Simulation summary

Formula & Symmetry & Functional & Result \\
\hline
Pm-3m ZrIr3(100) on Fm-3m PaAs(100) & - & r2SCAN+rVV10 & work of separation (WoS) 5.12 J/m^2; shortest nearest-neighbor distance across the interface 2.73 Å; work function difference (ZrIr$_{3}$ minus PaAs) 1.85 eV \\
VRu$_{3}$Ir$_{2}$ & P1 & DFT (r2SCAN) & mean energy for a set of vacant lattice sites 2.67 eV \\
Pm-3m BaSnO3(100) on P42/mnm MgSb2O6(001), fit 2 & - & r2SCAN+rVV10 & work of separation (WoS) 1.96 J/m^2; shortest nearest-neighbor distance across the interface 1.93 Å; interface dipole -1.00 eV \\
AlSe2 & C2/m & r2SCAN+rVV10 & hole eff. mass (b direction) 0.21 m_e; effective hole mass parallel to a 1.9 m_e; hole effective mass perpendicular to the ab plane 3.5 m_e \\